Task: estimate the HSE06 result for RbBr6Cl in P1.
Answer: computed minimum direct band gap 3.03 eV and computed E_g (with SOC) 2.95 eV

Task: estimate the HSE06 result for Ra(H2PO2)2 in Ccce.
Answer: computed minimum direct band gap 6.45 eV, computed E_g (with SOC) 6.20 eV and computed smallest same-k valence-to-conduction gap with SOC 6.44 eV

Task: estimate the r2SCAN+rVV10 result for Zn4SnO5 in Pca21.
Answer: computed minimum direct band gap 0.63 eV

Q: What does HSE06 give for Fe3Ga5O12 in P21?
A: The computed minimum direct band gap is 4.08 eV.

Q: What does HSE06 give for CsPdScCl6 in P312?
A: The computed minimum direct band gap is 3.48 eV.

Task: estimate the r2SCAN result for Ra2BiTaO6 in C2/m.
Answer: computed minimum direct band gap 3.09 eV and computed E_g (with SOC) 2.36 eV

Task: estimate the HSE06 result for TlUTe2Cl in P21/m.
Answer: computed minimum direct band gap 1.81 eV

Task: estimate the HSE06 result for KMnInCl4 in P21/m.
Answer: computed minimum direct band gap 4.48 eV